DFT results

Formula	Symmetry	Method	Result
lead zirconium oxide PbZrO$_3$	R$\bar{3}$c, No. 167	DFT (LDA)	cell volume (hexagonal axes) 412.1 Å³; number of atoms in the cell 30
ordered PbS$_{0.25}$Se$_{0.5}$Te$_{0.25}$	R3m, No. 160	DFT-HSE06	unit-cell volume (hexagonal axes, 24 atoms) 716.5 Å³
PdO2F2	P-1	r2SCAN+rVV10	unit cell volume 122.4 Å³; number of atoms in the cell 10
Ga2AlP3	P3m1	PET-OMat-S (machine-learned potential)	unit cell volume 125.2 Å³; number of atoms in the cell 6
intermetallic PtPb$_2$	I4/mcm, No. 140	DFT-PBEsol	volume of the conventional unit cell 278.4 Å³; number of atoms in the cell 12
FeZnAsCl	Cm, No. 8	PBE+D3(BJ)	unit-cell volume (8 atoms) 178.1 Å³; volume per atom 22.27 Å³
La$_2$CuAuZn$_4$Ge$_2$	Amm2, No. 38	HSE12s	volume of the unit cell (Z = 2) 399.2 Å³
RuCuZn6	Cmmm	DFT-r2SCAN	unit cell volume 214.6 Å³; number of formula units Z 2; volume per atom 13.41 Å³
Mg$_2$Hg$_2$Se$_3$Te	P3m1, No. 156	DFT-r2SCAN	volume of the conventional unit cell 236.9 Å³; number of formula units Z 1
Fe1 Ge2 Mn1 Zr1	I-4m2, No. 119	CHGNet 0.3.0 (machine-learned potential)	conventional cell volume 153.2 Å³; number of formula units Z 2
intermetallic PtNiAl$_2$	Cm, No. 8	DFT-PBEsol	unit cell volume 106.7 Å³; number of formula units Z 2; volume per atom 13.33 Å³
barium titanium niobium oxide Ba$_2$TiNbO$_6$	P4/mmm, No. 123	MACE-MPA-0 (machine-learned potential)	cell volume 137.9 Å³; number of atoms in the cell 10; volume per atom 13.79 Å³
lanthanum tin antimonide La$_2$SnSb$_3$	P$\bar{4}$m2, No. 115	r2SCAN+rVV10	unit cell volume 181.6 Å³; number of formula units Z 1
MgAgInTe3	Cm	DFT-PBEsol	conventional cell volume (12 atoms) 398.3 Å³; volume per atom 33.19 Å³
lithium yttrium niobium nitride Li$_4$YNbN$_4$	P2/m, No. 10	PET-OMat-S (machine-learned potential)	volume of the unit cell 104.6 Å³; number of atoms in the cell 10
matlockite-type BaClF	P4/nmm, No. 129	r2SCAN+rVV10	unit cell volume (Z = 2) 137.6 Å³
iron silicide FeSi	F$\bar{4}$3m, No. 216	CHGNet 0.3.0 (machine-learned potential)	unit-cell volume 132.3 Å³; number of atoms in the cell 8
CsCl-type TlI	Pm$\bar{3}$m, No. 221	SCAN	cell volume (Z = 1) 75.48 Å³
intermetallic Hf$_3$Pd$_4$	R$\bar{3}$, No. 148	DFT-r2SCAN	conventional cell volume (hexagonal axes) 739.6 Å³; number of formula units Z 6; volume per atom 17.61 Å³
intermetallic Mg$_3$Ru$_2$In$_5$	R$\bar{3}$m, No. 166	DFT-r2SCAN	volume of the conventional unit cell (hexagonal axes) 708.6 Å³; number of formula units Z 3; volume per atom 23.62 Å³
Zr4Ni8AlGaSb2	C2/m	DFT-r2SCAN	unit cell volume 484.8 Å³; number of formula units Z 2
Al$_4$Sb$_3$Se	Pmm2, No. 25	r2SCAN-L	cell volume (Z = 1) 180.6 Å³
Au$_2$InAlS$_2$Se$_2$	C2, No. 5	DFT-PBEsol	volume of the conventional unit cell 380.4 Å³; number of formula units Z 2; volume per atom 23.78 Å³
Al1 O3 Ti1	R3c, No. 161	DFT-PBEsol	unit cell volume (hexagonal axes, 30 atoms) 284.3 Å³